Cr1 Sb5 U3 (space group P63/mcm); DFT (r2SCAN); electric field gradient V_zz at Cr -0.89 ×10²¹ V/m²; EFG asymmetry parameter η at the Cr site 0.00; magnitude of the Cr quadrupole coupling constant 3.21 MHz; maximum chromium nuclear quadrupole resonance (NQR) frequency 1.61 MHz
Zn2GeSiP4 (space group I-4), electrons; r2SCAN with spin–orbit coupling; Seebeck coefficient α for a doping density of 1e+18/cm³ at 600 K -548 μV/K; Seebeck coefficient α for a doping density of 1e+19/cm³ at 600 K -353 μV/K; Seebeck coefficient α for a doping density of 1e+20/cm³ at 600 K -180 μV/K; Seebeck coefficient α for a doping density of 1e+21/cm³ at 600 K -87 μV/K
Al2 Ni5 Si1 (space group Pbam); DFT (r2SCAN); Ni 3d partial density of states at the Fermi level per eV per Ni atom 0.68; Al 3p partial density of states at the Fermi level per eV per Al atom 0.37; Si 3p partial density of states at the Fermi level per eV per Si atom 0.23
NaPr2IrO6 (space group P21/c); DFT (r2SCAN) (remark: 4f levels left out); calculated electronic band gap 0.3 eV
Eu3 Ga5 (space group Cmcm), 151Eu Mössbauer spectrum; DFT (r2SCAN); average Mössbauer isomer shift (IS) referenced to EuF3 -8.1 mm/s
Sb2 Ti8 Zn1 (space group P-1), neutral Ti vacancy (V_{Ti}) (site 2 of 4), 33-site supercell, all Δμ = 0 relative to the elemental phases; DFT (PBEsol) (remark: doubtful: it relaxed to a cell whose proportions differ from the given one's by over 8%); E_f 1.7 eV
K2MgH4 (space group I4/mmm); DFT (r2SCAN); distance between the nearest magnesium and hydrogen atoms 2.00 Å; distance between the nearest potassium and hydrogen atoms 2.80 Å
F1 Fe1 O3 Se1 (space group P21/c); hybrid DFT (HSE06); calculated electronic band gap 3.8 eV
Cd1 Pb2 S5 Sn2 (space group R-3m); DFT (PBEsol); lowest zone-center optical phonon frequency (negative if imaginary) 38.54 1/cm
La2YSc (space group C2/m); DFT (r2SCAN); EFG asymmetry parameter η at the La site 0.67; EFG asymmetry parameter η at the Y site 0.01
Ba3 Ca1 Ru2 S9 (space group P-3m1); MACE-MPA-0 (machine-learned potential); stiffness matrix element C44 16.38 GPa; Poisson's ratio (Voigt–Reuss–Hill average) 0.392; speed of sound (longitudinal, polycrystalline) 4.318 km/s; v_t (polycrystal) 1.822 km/s; Debye temperature from elastic constants 211.6 K
As1 C2 Hf4 Se1 (space group P-6m2); rev-vdW-DF2 (remark: doubtful: it includes the strain energy of another functional's geometry); enthalpy of formation -1.2 eV/atom
hafnium tin carbide MAX phase; DFT (r2SCAN); one-dimensional r.m.s. amplitude of vibration of hafnium atoms at 0 K 0.027 Å; one-dimensional r.m.s. amplitude of vibration of tin atoms at 0 K 0.037 Å; one-dimensional r.m.s. amplitude of vibration of carbon atoms at 0 K 0.052 Å
Al1 B6 Gd1 N1 O17 Sr5 Y1 (space group P1); hybrid DFT (HSE06); calculated electronic band gap 5.2 eV
pyrite-type zinc diselenide (space group Pa-3); DFT (r2SCAN); calculated direct band gap 1.34 eV
In1 Se3 (space group P1); r2SCAN+rVV10 and r2SCAN (remark: signs depend on the cell's orientation); piezoelectric tensor component e31 -0.05 C/m2; piezoelectric tensor component e32 0.06 C/m2; piezoelectric tensor component e33 0.28 C/m2; piezoelectric tensor component e34 0.28 C/m2; piezoelectric tensor component e35 0.11 C/m2; piezoelectric tensor component e36 0.06 C/m2